Simulation summary

- chalcopyrite AgAlSe2 [I-42d, no. 122], F on the Se site (FSe): r²SCAN with HSE06 band edges zero phonon line (hole capture at charge -1) 1.18 eV, relaxation energy (hole capture at charge -1) 0.45 eV, mean phonon energy (hole capture at charge -1) 22 meV, lower bound on the Huang Rhys factor (hole capture at charge -1) 20.4, classical barrier to nonradiative capture (hole capture at charge -1) 0.29 eV, emission peak if radiative (hole capture at charge -1) 0.72 eV
- AsI6MgRb [P312, no. 149], I vacancy (VI): r²SCAN+rVV10 with HSE06 band edges zero phonon line (electron capture at charge +1) 1.67 eV, classical barrier to nonradiative capture (electron capture at charge +1) 0.04 eV
- Cl6Cs2LiSc [R-3m, no. 166], interstitial Cl (Cl_{i}): r²SCAN+rVV10 with HSE06 band edges zero phonon line (electron capture at charge 0) 3.47 eV, relaxation energy (electron capture at charge 0) 1.39 eV, mean phonon energy (electron capture at charge 0) 30 meV, lower bound on the Huang Rhys factor (electron capture at charge 0) 45.5, classical barrier to nonradiative capture (electron capture at charge 0) 0.79 eV, emission peak if radiative (electron capture at charge 0) 2.09 eV
- orthorhombic CaO3Zr [Pnma, no. 62], Fe on the Zr site (FeZr): HSE zero phonon line (hole capture at charge -2) 3.81 eV, relaxation energy (hole capture at charge -2) 1.13 eV, mean phonon energy (hole capture at charge -2) 77 meV, lower bound on the Huang Rhys factor (hole capture at charge -2) 14.7, classical barrier to nonradiative capture (hole capture at charge -2) 1.60 eV, emission peak if radiative (hole capture at charge -2) 2.68 eV
- C15H15NO8 [P-1, no. 2], F on the O site (FO), Wyck. 2i, x/a = 0.05, y/b = 0.11, z/c = 0.1: r²SCAN+rVV10 with HSE06 band edges zero phonon line (electron capture at charge +1) 1.94 eV, classical barrier to nonradiative capture (electron capture at charge +1) 0.27 eV
- O6ScY3 [Cmc2_1, no. 36], Zr on the Sc site (ZrSc): r²SCAN with HSE06 band edges zero phonon line (hole capture at charge 0) 4.44 eV, relaxation energy (hole capture at charge 0) 1.12 eV, mean phonon energy (hole capture at charge 0) 58 meV, lower bound on the Huang Rhys factor (hole capture at charge 0) 19.3, classical barrier to nonradiative capture (hole capture at charge 0) 2.46 eV, emission peak if radiative (hole capture at charge 0) 3.32 eV
- Ga3AlP4 [P-43m], P vacancy: r²SCAN with HSE06 band edges (remark: further charges may be stable) zero phonon line (hole capture at charge 0) 1.21 eV, relaxation energy (hole capture at charge 0) 0.49 eV, mean phonon energy (hole capture at charge 0) 21 meV, lower bound on the Huang Rhys factor (hole capture at charge 0) 23.8, classical barrier to nonradiative capture (hole capture at charge 0) 0.27 eV, emission peak if radiative (hole capture at charge 0) 0.72 eV
- Mg2P2Se6 [R-3], F on Se's site: r²SCAN+rVV10 with HSE06 band edges zero phonon line (electron capture at charge 0) 2.11 eV, relaxation energy (electron capture at charge 0) 0.60 eV, mean phonon energy (electron capture at charge 0) 35 meV, lower bound on the Huang Rhys factor (electron capture at charge 0) 17.1, classical barrier to nonradiative capture (electron capture at charge 0) 0.94 eV, emission peak if radiative (electron capture at charge 0) 1.51 eV
- double perovskite Ba2O6TaY [Fm-3m, no. 225], Ta vacancy (VTa): r²SCAN with HSE06 band edges (remark: The perfect crystal gains by a distortion that a defect or a carrier set off in another calculation, so it is probably unstable at 0 K, and these numbers are for the undistorted form) zero phonon line (electron capture at charge -1) 2.70 eV, relaxation energy (electron capture at charge -1) 2.89 eV, mean phonon energy (electron capture at charge -1) 36 meV, lower bound on the Huang Rhys factor (electron capture at charge -1) 80.2, classical barrier to nonradiative capture (electron capture at charge -1) 0.00 eV
- cubic Sc2O3 [Ia-3], interstitial Fe: r²SCAN with HSE06 band edges (remark: further charges may be stable) zero phonon line (electron capture at charge +3) 3.87 eV, relaxation energy (electron capture at charge +3) 0.81 eV, mean phonon energy (electron capture at charge +3) 68 meV, lower bound on the Huang Rhys factor (electron capture at charge +3) 11.9, classical barrier to nonradiative capture (electron capture at charge +3) 2.89 eV, emission peak if radiative (electron capture at charge +3) 3.06 eV
- Al2Ba3F12 [Pnnm, no. 58], interstitial Al (Al_{i}): r²SCAN with HSE06 band edges zero phonon line (hole capture at charge +2) 5.13 eV, relaxation energy (hole capture at charge +2) 2.55 eV, emission peak if radiative (hole capture at charge +2) 2.57 eV, emission width at 300 K (hole capture at charge +2) 0.95 eV
- LaSbSrTe [R3m, no. 160], Sr vacancy (VSr): r²SCAN+rVV10 with HSE06 band edges zero phonon line (hole capture at charge +1) 0.73 eV, relaxation energy (hole capture at charge +1) 0.29 eV, mean phonon energy (hole capture at charge +1) 14 meV, lower bound on the Huang Rhys factor (hole capture at charge +1) 21.2, classical barrier to nonradiative capture (hole capture at charge +1) 0.16 eV, emission peak if radiative (hole capture at charge +1) 0.44 eV